DFT results

| Compound | Space group | Case | Functional | Remark | Result | observed |
|---|---|---|---|---|---|---|
| CaMgSc<sub>4</sub>O<sub>8</sub> | #160 | - | DFT (r2SCAN) | - | elastic constant (C11) 261 GPa; elastic constant (C12) 106 GPa; elastic constant (C13) 90.8 GPa; elastic constant (C33) 241 GPa; elastic constant (C44) 58.7 GPa; elastic constant (C14) 11.9 GPa | - |
| SrLaAsTe | R3m | - | r2SCAN + spin-orbit coupling | The undoped crystal's own electrons and holes change the coefficient by 10 μV/K or more up to 10¹⁸ per cm³ at 900 K, and the second set's often at heavier doping and lower temperature too. Those values hang on the gap, and on giving electrons and holes the same relaxation time. r2SCAN usually makes a gap too narrow. HSE06 gives these bands a gap of 1.12 eV | undoped Seebeck coefficient with scattering by density of states (600 K) 64 μV/K; undoped Seebeck coefficient with scattering by density of states (900 K) -82 μV/K | - |
| C29H35NO6 | P1 | - | r2SCAN+rVV10 shifted to the HSE06 gap | - | refractive index at 589 nm (at 42° from b) 1.63; refractive index at 589 nm (at 48° from a) 1.76; refractive index at 589 nm (at 22° from c) 1.80 | - |
| Na<sub>3</sub>Bi<sub>2</sub>SbS<sub>6</sub> | #12 | - | r2SCAN + spin-orbit coupling | - | valence spin splitting 0.00 meV; valence spin splitting coefficient α 0.00 eV Å; conduction spin splitting 0.00 meV; conduction spin splitting coefficient α 0.00 eV Å | - |
| Ru<sub>2</sub>Rh<sub>5</sub>Pt<sub>2</sub> | #2 | - | DFT (r2SCAN) | - | volume 14.0 Å³/atom | - |
| Tm(NO<sub>3</sub>)<sub>3</sub>(1 0 1) | #14 | outermost layer O (out of NO<sub>3</sub>), subsurface O (out of NO), half a plane of O, N (out of NO), TmO, NO<sub>2</sub> (out of NO<sub>3</sub>) and NO<sub>2</sub>, from the bulk band edges | hybrid DFT (HSE06) | 4f levels left out | surface electron affinity 3.77 eV | - |
| BaB<sub>2</sub>Se<sub>4</sub> | #66 | barium self-interstitial | r2SCAN+rVV10 with HSE06 band edges | further charges may be stable | zero phonon line (hole capture at charge +1) 1.60 eV; relaxation energy (hole capture at charge +1) 0.15 eV; emission peak if radiative (hole capture at charge +1) 1.45 eV; emission width at 300 K (hole capture at charge +1) 0.21 eV | - |
| BaPdSb | #194 | - | r2SCAN+rVV10 | - | volume 29.7 Å³/atom | - |
| In2Ga3PAs4 | R3m | - | DFT (r2SCAN) | - | formation energy -0.41 eV/atom | - |
| Co<sub>2</sub>ZnGa | #139 | - | DFT (r2SCAN) | - | density 8.93 g/cm³; energy above competing phases 50 meV/atom; cohesive energy 3.49 eV/atom; states at Fermi level 0.54 per eV per atom | - |
| Sc<sub>2</sub>MnGeC | #123 | - | DFT (r2SCAN) | - | electrons per atom (filled shells, Sc 3d) 1.8; band centre from the Fermi level (filled shells, Sc 3d) -2.71 eV; electrons per atom (filled shells, Mn 3d) 5.5; band centre from the Fermi level (filled shells, Mn 3d) -3.18 eV; electrons per atom (filled shells, Ge 4s) 1.5; band centre from the Fermi level (filled shells, Ge 4s) -8.82 eV | - |
| GeO<sub>2</sub> | #70 | - | PET-OMAD-S (machine-learned potential) | - | shear modulus (Hill average) 88.55 GPa; Young's modulus (Hill average) 227.5 GPa; highest zone-centre vibration of the computed cell 790.5 cm⁻¹; Poisson's ratio (Hill average) 0.285; longitudinal speed of sound in a polycrystal 7.299 km/s; transverse speed of sound in a polycrystal 4.004 km/s | GeO2 (amorphous): Young's modulus = 43 GPa, Poisson's ratio = 0.21; GeO2 (amorphous, vitreous): shear modulus = 18.1 GPa (298 K); GeO2 (rutile, P42/mnm): longitudinal speed of sound = 8.56 km/s (298 K), transverse speed of sound = 4.85 km/s (polycrystal) |
| AcV<sub>3</sub>(BO<sub>3</sub>)<sub>4</sub> | #146 | - | r2SCAN+U | - | energy above hull 28 meV/atom; density 4.86 g/cm³; formation energy with spin-orbit coupling -2.813 eV/atom | - |
| W2MoS6 | P-6m2 | - | DFT (r2SCAN) | - | calculated band gap 1.02 eV | - |
| Pb<sub>3</sub>Ta<sub>2</sub>O<sub>8</sub> | #166 | - | DFT (PBEsol) | - | formation energy -1.99 eV/atom | - |
| scheelite SrWO4 | I41/a | interstitial O, in the growth that favours it most | r2SCAN with HSE06 band edges | - | formation energy with Fermi level at valence band top (charge +2) 1.34 eV; formation energy with Fermi level at valence band top (charge +1) 1.39 eV; formation energy with Fermi level at valence band top (charge 0) 2.46 eV; formation energy with Fermi level at valence band top (charge -1) 5.46 eV; formation energy with Fermi level at valence band top (charge -2) 8.82 eV | - |
| hafnon (HfSiO<sub>4</sub>) | - | complex of an yttrium atom occupying a hafnium lattice site and an yttrium atom occupying a hafnium lattice site | PBE0 | - | transition level above valence band (0/-1) 0.90 eV; transition level above valence band (-1/-2) 1.17 eV | - |
| Ba<sub>3</sub>Fe<sub>2</sub>Sn<sub>7</sub> | #65 | - | DFT (r2SCAN) | - | sizes of spin moments (with spin-orbit coupling, Fe) 2.89 μB | - |
| AlB<sub>2</sub>P<sub>2</sub>As | #119 | biaxially strained by +2% in the (001) plane, cell otherwise fixed | hybrid DFT (HSE06) | - | calculated smallest direct gap 1.494 eV | - |
| ordered Ba<sub>1.5</sub>Sr<sub>0.5</sub>Cu | #12 | - | r2SCAN+rVV10 | - | volume 42.8 Å³/atom | - |
| In<sub>2</sub>GaP<sub>3</sub> | #119 | pressure: 1 GPa | DFT (PBEsol) | - | lowest optical phonon at the zone centre (negative if imaginary) 60.42 cm⁻¹; mean lattice thermal conductivity at 300 K 38.16 W/(m K); lattice thermal conductivity across the c axis at 300 K 41.85 W/(m K); mean lattice thermal conductivity at 300 K with a single isotope of each element 39.07 W/(m K) | - |
| FrDyTe<sub>4</sub> | #125 | - | hybrid DFT (HSE06) | 4f levels left out | calculated band gap 0.68 eV | - |
| Cu<sub>2</sub>BeGeSe<sub>4</sub> | #82 | - | an optimally tuned hybrid (PBE-based) | - | tuned share of exact exchange at short range 25.6 %; spread of the Wannier function that it's tuned on 3.57 Å² | - |
| CuInP<sub>2</sub>Se<sub>6</sub> | #148 | - | HSE06, on the structure from r2SCAN+rVV10 | - | electronic permittivity in HSE06 7.52 | - |